First-principles data

crystal  space group  case  method  result
NiRe2O8  C2/m, no. 12  -  r²SCAN+U+rVV10  magnetic moment 0.2 μB per atom
Li2As  P-62c, no. 190  -  DFT (r2SCAN)  density 3.15 g/cm³; energy above competing phases -1 meV/atom; cohesive energy 2.75 eV/atom; states at Fermi level 0.17 per eV per atom
LiH  Fm-3m, no. 225  -1% (111) biaxial strain  HSE06@PBE  calculated band gap 4.0 eV
PbGa2Br8  C2/m, no. 12  -  rev-vdW-DF2  magnetic moment 0.0 μB per atom
Al3B4N  Cm, no. 8  -  PBEsol, Reuss's bound at 300 K  Reuss bulk modulus at 300 K by PBEsol 168 GPa
Ta-doped MoS2 (10^18.5 cm⁻³) grown at 650 °C with an anion share of 0.3  -  -  VASP (PBEsol)  log10 of the holes per cm³ 18.02; acceptor level 0.0980 eV; log10 of the solubility per cm³ 20.79; supersaturation -0.986 eV
Ir  -  +3% (001) biaxial strain  DFT-PBE  resistivity times mean free path, ρλ (in the basal plane) 3.621 10⁻¹⁶ Ω m²; resistivity times mean free path, ρλ (along c) 4.142 10⁻¹⁶ Ω m²; energy relative to the unstrained cell 43.24 meV/atom; mean in-plane stress, positive in tension 14.99 GPa
LuZnIn  P63mc, no. 186  -  DFT (r2SCAN)  bulk modulus 75 GPa